## FeBi3O7 (space group No. 20)
DFT (PBEsol) results
remark: not the ground state
net magnetic moment: 2.83 μB per formula unit

## EuAg8Hg15B8Se32 (space group No. 81)
r²SCAN+rVV10 results
net magnetic moment: 0.00 μB per formula unit

## FrMnF3 (space group No. 166)
r²SCAN+U results
net magnetic moment: 0.00 μB per formula unit

## MoCuAl2 (space group No. 123)
optB88-vdW results
net magnetic moment: 0.31 μB per formula unit